Simulation summary

formula  space group  method  result
KAgNpS3  Cmcm  r²SCAN and HSE06  static dielectric constant 12
AgSi15C16  Cm  DFT (r2SCAN)  net magnetic moment 0.0 μB/atom